First-principles data

[RPBE] orthorhombic Nd₂NiRhC₄ [Pmm2], (100)-oriented surface: DFT-RPBE energy of side-by-side CH₄ dissociation products = -0.74 eV